Calculated properties

We ran r2SCAN on Ba6AmCl2F12 (space group P-6) and found that its valence-band separation Ev1 − Ev2 within the VBM spin channel is 0.00 eV.